Computed values

r2SCAN shifted to the HSE06 gap gives Cu<sub>2</sub>S (copper sulfide) (Pnma) a theoretical absorption onset energy minus bandgap of 0.92 eV, a direct optical absorption onset E<sub>onset</sub> at 10 μm⁻¹ of 2.10 eV, an α<sub>dir</sub>(589 nm) of 10 per μm and a theoretical maximum power conversion efficiency of a 0.5 μm thick solar cell from direct absorption of 10.3 %. r2SCAN+rVV10 shifted to the HSE06 gap gives KBr<sub>2</sub>F<sub>8</sub> (C2/m) a theoretical absorption onset energy minus bandgap of 0.05 eV, a direct optical absorption onset E<sub>onset</sub> at 10 μm⁻¹ of 1.35 eV and a theoretical maximum power conversion efficiency of a 0.5 μm thick solar cell from direct absorption of 19.1 %.